{"formula": "Ca8Fe3N8", "sg": "C2/m", "xc": "r2SCAN meta-GGA", "mean Ca Bader volume [Å³]": 13.2, "mean Fe Bader volume [Å³]": 18.3, "mean N Bader volume [Å³]": 17.5}
{"formula": "ordered Ba₀.₅Ca₀.₅PdIn", "sg": "P3̄m1", "xc": "r2SCAN meta-GGA", "mean Ba Bader volume [Å³]": 30.8, "mean Ca Bader volume [Å³]": 13.4, "mean Pd Bader volume [Å³]": 29.5, "mean In Bader volume [Å³]": 28.0}
{"formula": "Zr3AuO", "sg": "Cmcm", "xc": "r2SCAN meta-GGA", "mean Zr Bader volume [Å³]": 16.1, "mean Au Bader volume [Å³]": 28.4, "mean O Bader volume [Å³]": 10.7}
{"formula": "La3Ni4In7", "sg": "C2/m", "xc": "r2SCAN meta-GGA", "mean La Bader volume [Å³]": 22.8, "mean Ni Bader volume [Å³]": 18.4, "mean In Bader volume [Å³]": 23.1}
{"formula": "AgCa₃Ge₃", "sg": "Cmcm", "xc": "r2SCAN meta-GGA", "mean Ca Bader volume [Å³]": 14.9, "mean Ag Bader volume [Å³]": 25.9, "mean Ge Bader volume [Å³]": 31.5}
{"formula": "Sc4FeAg", "sg": "C2/c", "xc": "r2SCAN meta-GGA", "mean Sc Bader volume [Å³]": 15.2, "mean Fe Bader volume [Å³]": 27.4, "mean Ag Bader volume [Å³]": 37.5}
{"formula": "Al₃Au₄Mg", "sg": "I4/mmm", "xc": "r2SCAN meta-GGA", "mean Mg Bader volume [Å³]": 5.4, "mean Au Bader volume [Å³]": 25.7, "mean Al Bader volume [Å³]": 7.6}
{"formula": "La4AgCu6S10", "sg": "P-1", "xc": "r2SCAN meta-GGA", "mean Ag Bader volume [Å³]": 17.8, "mean La Bader volume [Å³]": 20.5, "mean Cu Bader volume [Å³]": 12.6, "mean S Bader volume [Å³]": 23.7}